Computed values

crystal & space group & theory & result \\
\hline
Sr2Eu2SnF10 & I4/mmm & r²SCAN & sizes of spin moments (with spin-orbit coupling, Eu) 6.70 μB; net spin moment (with spin-orbit coupling) 13.86 μB per formula unit \\
CmZr2F12 & C2/m & r²SCAN & sizes of spin moments (with spin-orbit coupling, Cm) 5.52 μB; net spin moment (with spin-orbit coupling) 5.79 μB per formula unit \\